DFT results

Crystal	Symmetry	Theory	Fully spin-polarised energy range at the top of the valence band [eV]	Absolute difference between majority- and minority-spin CBM energies [eV]
Ca4Al3CrSiBO14	P1	r²SCAN+U	0.90	0.91
LiPaVO5	C2/c, monoclinic	r²SCAN	3.21	0.51
Rb2PbCoO4	I-4, tetragonal	r²SCAN+U	0.05	0.16
KBaGdWO6	F-43m, cubic	r²SCAN	0.01	0.15
KNa2Ni2O4	P21/c, monoclinic	r²SCAN+U	0.07	0.34
MgCo(OH)2Cl2	P3m1	r²SCAN+U+rVV10	0.27	0.79
Na3V(SO4)3	P-1, triclinic	r²SCAN+U	1.48	1.26
NaGdPd2F8	I422, tetragonal	r²SCAN	0.00	0.05